Calculated properties

Q: What does HSE06+D3(BJ) give for CsTaOI3Br in P1?
A: The unit cell volume is 223.5 Å³ and the number of atoms in the cell is 7.